Computed values

| Formula | Symmetry | Method | Remark | Net magnetic moment [μB/formula unit] |
|---|---|---|---|---|
| Cr2K2O5Rb2 | #14 | DFT (r2SCAN) | another spin order may be lower | 6.00 |